Simulation summary

With MACE-MPA-0 (machine-learned potential), we obtain for CaYCo2Si in Imm2, orthorhombic (at the lattice parameters of CaYCo2Ga) a bulk modulus of 62 GPa.
Calculations on CoPt2 in Immm, orthorhombic with r²SCAN yield a states at the Fermi level of 0.66 per eV per atom.
With r²SCAN, we obtain for Sc3HfN4 in Pm-3m, cubic a formation energy of -2.2 eV per atom.
Calculations on InCl3 in C2/m, monoclinic (300 K) with r2SCAN+rVV10 yield a lattice thermal conductivity (a) of 3.2 W/(m K), a lattice thermal conductivity (b) of 3.0 W/(m K) and a lattice thermal conductivity (c) of 1.1 W/(m K).
With r²SCAN, we obtain for Na2OsF7 in Fd-3m, cubic a calculated band gap of 2.2 eV.
With r2SCAN+rVV10 shifted to the HSE06 gap, we obtain for Tl2CeS2Br2 in I4/mmm, tetragonal a calculated onset above band gap of 0.04 eV, an onset of direct absorption at 10 per μm of 2.43 eV, a direct absorption at 589 nm of 4.9 per μm and an efficiency of an ideal solar cell 0.5 μm thick by direct absorption of 28.5 %.
Calculations on YRu2CP in Cmcm, orthorhombic with r²SCAN yield a nearest neighbours (Ru–C) of 1.85 Å, a nearest neighbours (Ru–P) of 2.41 Å and a nearest neighbours (Y–C) of 2.62 Å.
Calculations on La8CoGa3 in P63mc, hexagonal with r²SCAN yield a states at the Fermi level per eV per atom of its element (La 5d) of 0.37, a states at the Fermi level per eV per atom of its element (La 4f) of 0.057, a states at the Fermi level per eV per atom of its element (Co 3d) of 0.29, a states at the Fermi level per eV per atom of its element (Ga 4s) of 0.011 and a states at the Fermi level per eV per atom of its element (Ga 4p) of 0.20.
With HSE06, we obtain for P on Si's site in Ba2Si in Pnma (remark: further charges may be stable) a transition level above valence band (+1/0) of 0.30 eV and a transition level below conduction band (+1/0) of 0.00 eV.
With r2SCAN, Reuss's bound at 300 K, we obtain for Ti2Zn3Al3 in Pmmm, orthorhombic a Reuss bulk modulus at 300 K by r2SCAN of 110.6 GPa.
With r2SCAN+rVV10, we obtain for La4SiSb2 in I-42d, tetragonal a shear modulus of 29.4 GPa, a Young's modulus of 74.1 GPa, a Poisson ratio of 0.26, a density of 6.28 g/cm³, a hydrostatic bulk modulus of 50.8 GPa and a universal anisotropy index of 0.26.
With HSE06+SOC, we obtain for positive charge carriers (holes) in LiInO2 in I41/amd, tetragonal a Seebeck coefficient at 900 K (doping 1e+18 per cm³) of 810 μV/K, a Seebeck coefficient at 900 K (doping 1e+19 per cm³) of 612 μV/K, a Seebeck coefficient at 900 K (doping 1e+20 per cm³) of 415 μV/K and a Seebeck coefficient at 900 K (doping 1e+21 per cm³) of 228 μV/K.
With SOGGA11, we obtain for W substituting for Sc in NiAs-type ScTe in P63/mmc (25% W) a density of states within about 0.4 eV of the Fermi level of 0.780 states/eV per atom.
Calculations on VFeAl in I4mm, tetragonal with r²SCAN yield a permittivity at 633 nm (ε1) of 2.8 and a permittivity at 633 nm (ε2) of 23.
Calculations on ThOs2Si2 in I4/mmm, tetragonal with r²SCAN yield a states at Fermi level with spin-orbit coupling of 0.50 per eV per atom.
Calculations on the Pt_Ge defect in A15 Nb3Ge (1/8 substitution) with MGGAC yield a density of states within about 0.4 eV of the Fermi level of 0.957 states/eV per atom.